Calculated properties

* SrY3Te4 (Pm-3m): r2SCAN, from the optical spectrum free-carrier plasma energy 4.81 eV
* rock-salt ScSb (Fm-3m): PET-OMat-S (machine-learned potential) Hill shear modulus 31.73 GPa, E_VRH 81.67 GPa, second-order elastic constant C11 144.8 GPa, second-order elastic constant C12 23.36 GPa, second-order elastic constant C44 19.91 GPa, Poisson's ratio from the Hill-averaged bulk and shear moduli 0.287
* LuOF (R-3m): HSE computed lowest direct bandgap 6.51 eV
* TiNb4Cu (P4/nmm): r²SCAN enthalpy of formation -0.03 eV per atom
* ordered NiGe0.5Si0.5 (Pmm2): GGA-PBEsol resistivity ρ at 300 K 10.1 uOhm cm
* MgSeO4 (Cmmm): HSE computed bandgap 1.84 eV
* PdTiS2 (P3m1): r2SCAN, of the electrons alone, at long wavelengths birefringence 0.329, refractive index (RI) 5.975
* AlB2-type MgB2 (P6/mmm), at 5 GPa: r²SCAN (remark: without LO-TO splitting) highest phonon wavenumber at q = 0 (without LO–TO splitting) 723 cm^-1